Computed values

We ran r2SCAN+rVV10 on R-3m CdCN2(01-12) on P4/nmm LaSF(001) and found that its work of separation (WoS) is 0.60 J/m^2, its closest atomic contact across the interface is 2.52 Å and its interfacial dipole energy is -0.70 eV.